DFT results

## RuRh in P4/mmm
SCAN results
remark: doubtful
mixing energy relative to Rh and Ru in the Fm3̄m structure: 1.562 meV atom⁻¹